Cs8In27Sb19 (space group R3) was studied in r2SCAN+rVV10, where its net magnetization equals 0.00 Bohr magnetons per atom. Within DFT (r2SCAN), CePdCd (space group P-62m) is found to have a net magnetization of 0.39 Bohr magnetons per atom.